* PdV$_{5}$ [C2/m]: rVV10 (remark: doubtful: it includes the strain energy of another functional's geometry) E$_{f}$ -0.09 eV/atom
* NaIrPbH6 [F-43m]: r2SCAN shifted to the HSE06 gap static refractive index n(0) 2.28, electronic dielectric constant 5.19, index of refraction n for 589 nm light 2.38, Abbe number V$_{d}$ 17, threshold energy for direct absorption of 1 per micrometer 3.07 eV, calculated absorption onset relative to the band gap 0.13 eV
* Zr$_{3}$YN$_{4}$ [P6$_{3}$/mmc]: r2SCAN shear elastic modulus 159 GPa, elastic modulus 390 GPa
* Ga$_{6}$N$_{2}$P$_{2}$SbAs [P1], same cell size and shape as Al$_{6}$N$_{2}$P$_{2}$SbAs: PET-MAD-S 1.6 (machine-learned potential) min. optical phonon freq. at Γ (imag. as negative) 71.50 cm⁻¹
* Bi3GaS3Te3 [Pm]: r2SCAN+rVV10 average bond length from Te to its 3 closest atoms 2.976 Å
* Mo$_{2}$W$_{2}$NbTa$_{3}$ [Pmm2]: r2SCAN electrical resistivity at 300 K 5.8 uOhm cm
* AuCuK$_{4}$Sb$_{2}$ [C2/m]: r2SCAN+rVV10 energy above the hull (EAH) 18 meV per atom, cohesive energy 2.64 eV/atom, mass density 4.27 g/cm^3, E$_{form}$ (SOC) -0.487 eV/atom
* GaZnCu$_{2}$Y [Imm2]: r2SCAN L* value 84, colour parameter a* 3, b* (CIELAB color) 22, C* (CIELAB color) 22
* PdY$_{2}$CaO$_{6}$ [P2$_{1}$/c]: r2SCAN electron effective mass along b 1.7 m_0, m$_{e}$* at 2° from a 3.4 m_0, conduction-band effective mass at 2° from the normal to the (001) plane 18 m_0
* C$_{15}$H$_{17}$FeI$_{2}$N$_{2}$O$_{3}$ [P-1]: r2SCAN+rVV10 average Bader volume of N 11.2 Å^3, average Bader volume of H 6.6 Å^3, average Bader volume of Fe 8.0 Å^3, average Bader volume of C 10.0 Å^3, average Bader volume of O 13.9 Å^3, average Bader volume of I 45.8 Å^3
* WSc$_{6}$O$_{12}$ [R-3], Sc-site vacancy (VSc), in the growth regime where the defect forms most readily: r2SCAN with HSE06 band edges defect formation energy at the valence band maximum (q = +3) 1.61 eV, defect formation energy at the valence band maximum (q = +2) 2.55 eV, defect formation energy at the valence band maximum (q = +1) 3.70 eV, defect formation energy at the valence band maximum (q = 0) 5.16 eV, defect formation energy at the valence band maximum (q = -3) 10.03 eV
* Rb3TlPu2Se6 [C2/m]: r2SCAN+rVV10 N$_{v}$ at room temperature 1.1e+20 cm⁻³, spacing between the uppermost valence band and the next one of like spin 0.34 eV, energy distance to the opposite-spin VBM 0.06 eV
* Sc$_{2}$SrS$_{3}$ [P-3m1]: r2SCAN partial DOS of Sr 4d states at E$_{F}$ per eV and Sr atom 0.20, partial DOS of Sc 3d states at E$_{F}$ per eV and Sc atom 0.89, partial DOS of S 3p states at E$_{F}$ per eV and S atom 0.038
* CrSn2F6 [P-1]: r2SCAN+U+rVV10 E$_{f}$ -2.49 eV/atom
* ordered MgTe$_{0.25}$S$_{0.75}$ [P-43m]: PBEsol direction-averaged optical dielectric constant 4.578, κ$_{l}$,avg (300 K) 10.50 W/mK, average κ$_{L}$ at room temperature (isotopically pure) 10.94 W/mK, isotropically averaged refractive index n(λ → ∞) 2.140, refractive index difference n$_{e}$ − n$_{o}$ 0.000
* Ni$_{4}$Pd$_{3}$Co [C2/m], Fe at the Co position (FeCo), substitution level 1/4: HSE03 (remark: doubtful: the cells may be in different spin or electronic states, so their differences needn't come from the stated change) density of states N(E) averaged over approximately E$_{F}$ ± 0.4 eV 0.352 states/eV per atom, electron spin polarization in an energy window around E$_{F}$ -35.97 %, total spin moment m$_{s}$ of the cell 28.2 μ_B
* PbAu$_{2}$Sr$_{2}$ [Cmmm]: r2SCAN worst-axis ρ$_{0λ}$ 24.4 ×10⁻¹⁶ Ω m²
* BaPt4Si12 [Im-3]: r2SCAN average QTAIM charge of Ba 1.24 e, average QTAIM charge of Pt -1.62 e, average QTAIM charge of Si 0.44 e
* WCrFeO$_{6}$ [P4$_{2}$nm], temperature: 300, mass of: W, mass: 127.6: Boltzmann equation in the hybrid HSE06, with W's mass set to 127.6 (remark: without scattering by spins) lattice thermal conductivity along the b axis at room temperature from the Boltzmann transport equation in HSE06 with the atomic mass of one element changed 8.82 W/mK, lattice thermal conductivity along the c axis at room temperature (BTE, HSE06) with the atomic mass of one element altered 8.25 W/mK
* Ni$_{6}$Ti$_{2}$HfMg$_{3}$ [Cmmm]: PBEsol+DMFT maximum long-time d-shell magnetic moment in the paramagnetic phase 0.106 μ_B, largest unscreened (instantaneous) d-shell local moment 1.625 μ_B, quasi-particle mass in units of the bare band mass 1.234
* Co$_{2}$TaYSb$_{2}$ [Pmn2$_{1}$]: r2SCAN average QTAIM charge of Y 1.57 e, average QTAIM charge of Ta 1.25 e, average QTAIM charge of Co -0.84 e, average QTAIM charge of Sb -0.57 e
* Ga$_{6}$As$_{3}$P$_{2}$Sb [Cm], uniaxial strain ε = +1% along [001]: LDA (remark: doubtful: the gap is so narrow that the bands may be crossed or inverted) calculated bandgap energy 0.13 eV
* C8H12N2O4S2Zn [P21]: r2SCAN+rVV10 EFG tensor eigenvalue V$_{zz}$ for Zn -2.26 ×10²¹ V/m², asymmetry parameter η of the Zn EFG tensor 0.92, absolute value of the nuclear quadrupole coupling constant of zinc 6.66 MHz, position of the highest-frequency peak in the zinc NQR spectrum 1.78 MHz
* Co$_{3}$VTi$_{4}$ [Pmmm]: r2SCAN volume-specific absorption cross-section σ$_{abs}$/V of a small sphere in H₂O (400–700 nm) 8.8 μm²/μm³, volume-specific absorption cross-section σ$_{abs}$/V of a small sphere in H₂O (700–1350 nm) 4.7 μm²/μm³